Computed values

Within r2SCAN meta-GGA, Pd12Cu3In in P4/mmm is found to have a reflectance at a wavelength of 450 nm of 62 %, a reflectance at a wavelength of 550 nm of 65 %, a reflectance at a wavelength of 633 nm of 68 % and a reflectance at a wavelength of 650 nm of 68 %.
Within r2SCAN meta-GGA, CdZn$_{2}$SeTe$_{2}$ in Imm2, no. 44 is found to have an E$_{form}$ of -0.64 eV atom⁻¹.
Hg$_{3}$S$_{2}$I$_{2}$ in Imma, no. 74 was studied in r²SCAN+rVV10, where its hole effective mass along c equals 2.4 mₑ, its m$_{h}$* along a equals 3.7 mₑ and its hole effective mass along the b axis equals 5.7 mₑ.
Within r²SCAN+rVV10, C$_{6}$H$_{2}$F$_{4}$O$_{2}$ in P2$_{1}$/c, no. 14 (at p = 1.5 GPa) is found to have a conduction-band effective mass of 0.59 mₑ.